Simulation summary

In3Sc2YS6 (space group C2/m) / DFT (r2SCAN) / lowest optical phonon at the zone centre (negative if imaginary): -33.94 cm⁻¹
Bi2YbO4 (space group P21/m) / r²SCAN+rVV10 / volume: 16.2 Å³ per atom
Fe3Mo4Ti (space group R-3m), double counting: fixed, kelvin: 600 / PBEsol+DMFT at 600 K with a fixed double counting / magnetic ions' share of the states at the poorer edge of the gap by DMFT, taken as 0 if there is no gap or a wide band sets it: 0.00 %
C2H6NO4RbS2 (space group P21/c) / r²SCAN+rVV10 / mean Bader basin volume (Rb): 26.5 Å³ / mean Bader basin volume (C): 11.1 Å³ / mean Bader basin volume (O): 18.2 Å³ / mean Bader basin volume (N): 16.2 Å³ / mean Bader basin volume (H): 5.9 Å³ / mean Bader basin volume (S): 5.5 Å³
Bi2ZnMgNa2 (space group Ibam) / r²SCAN+rVV10 shifted to the HSE06 gap / computed onset above band gap: 0.24 eV / onset of direct absorption at 10 per μm: 1.56 eV / direct absorption at 589 nm: 27 per μm / efficiency of an ideal solar cell 0.5 μm thick by direct absorption: 11.8 %
Al4InNAs4 (space group R3m), keeping the InGa4NAs4 lattice / GFN1-xTB (tight binding) / lowest optical phonon at the zone centre (negative if imaginary): 27.41 cm⁻¹
Bi2Ge3S6 (space group R3m) / r²SCAN+rVV10 / interband ε2 (0.5 eV): 5.8 / interband ε2 (0.75 eV): 9.7 / interband ε2 (1 eV): 10 / interband ε2 (1.25 eV): 6.9 / interband ε2 (1.5 eV): 13 / interband ε2 (2 eV): 15
Pd3Ca (space group I4/mmm) / DFT (r2SCAN) / field gradient Vzz (Ca): 0.10 ×10²¹ V/m² / field gradient's asymmetry (Ca): 0.00 / quadrupole coupling size (Ca): 0.098 MHz / highest NQR line (Ca): 0.021 MHz
CeVO4Cl (space group C2/m) / hybrid DFT (HSE06) / computed least direct gap: 2.45 eV / computed band gap with spin-orbit coupling: 2.33 eV / computed least direct gap with spin-orbit coupling: 2.39 eV
AlYO2S (space group P4mm) / DFT (r2SCAN) / lowest optical phonon at the zone centre (negative if imaginary): 208.4 cm⁻¹ / mean lattice thermal conductivity at 300 K: 24.88 W/(m K) / lattice thermal conductivity across the c axis at 300 K: 27.55 W/(m K) / lattice thermal conductivity along the c axis at 300 K: 19.56 W/(m K) / mean lattice thermal conductivity at 300 K with a single isotope of each element: 25.05 W/(m K)
Ba2HfSe3S (space group Immm) / r²SCAN+rVV10 / computed least direct gap with spin-orbit coupling: 0.85 eV
NaTaO3/K0.5Na0.5Ta0.5Sb0.5O3, pseudomorphic on SrTiO3(001) / a dielectric-dependent hybrid + SOC (remark: this method failed a lab check: barrier for electrons) / electron barrier from the first layer into the second: 0.743 eV